Computed values

Within r2SCAN+U shifted to the HSE06 gap, CdFe2AsO4 in C2/c is found to have an ideal solar cell efficiency η (thickness L = 0.5 μm, direct absorption) of 24.3 %.